Q: What does PET-OMat-S (machine-learned potential) give for vacancy-ordered double perovskite rubidium hexachlorohafnate (Fm-3m, cubic)?
A: The volume of the unit cell is 1133 Å³ and the number of formula units Z is 4.

Q: What does r2SCAN give for LiOs2Si2 (lithium osmium silicide) (I4/mmm, tetragonal)?
A: The volume of the unit cell is 158.1 Å³ and the number of atoms in the cell is 10.

Q: What does r²SCAN+U give for Cu6ScO8 (Fm-3m)?
A: The volume of the unit cell is 758.4 Å³ and the number of atoms in the cell is 60.

Q: What does r²SCAN+rVV10 give for YGeF7 (Pmmn)?
A: The volume of the unit cell is 210.8 Å³, the number of atoms in the cell is 18 and the volume per atom is 11.71 Å³.

Q: What does r²SCAN+rVV10 give for RbAg2Te2 (rubidium silver telluride) (P2_1/m, monoclinic)?
A: The volume of the unit cell is 285.0 Å³ and the number of formula units Z is 2.

Q: What does PET-OMat-S (machine-learned potential) give for intermetallic ScIrPtZn (F-43m, cubic)?
A: The volume of the unit cell is 251.2 Å³, the number of formula units Z is 4 and the volume per atom is 15.70 Å³.

Task: estimate the PBE result for W5Co3Pt2 (P4/mmm).
Answer: volume of the unit cell 141.2 Å³ and number of formula units Z 1

Q: What does r2SCAN give for lithium aluminum ditelluride (LiAlTe2) (I4/mcm, tetragonal)?
A: The volume of the unit cell is 440.8 Å³, the number of formula units Z is 4 and the volume per atom is 27.55 Å³.

Q: What does PET-OMat-S (machine-learned potential) give for CuAu-ordered Ga2AsSb (P-4m2, tetragonal)?
A: The volume of the unit cell (4 atoms) is 107.4 Å³.

Task: estimate the r²SCAN+rVV10 result for Ba6Rh2P (barium rhodium phosphide) (C2/m, monoclinic).
Answer: volume of the unit cell 650.0 Å³ and number of formula units Z 2

Q: What does PBEsol give for intermetallic Ti4CoCu (P4/mmm, tetragonal)?
A: The volume of the unit cell is 85.87 Å³ and the number of atoms in the cell is 6.

Q: What does PET-OMAD-S (machine-learned potential) give for Mg4Pd6SnPb (C2/m)?
A: The volume of the unit cell is 395.2 Å³ and the number of formula units Z is 2.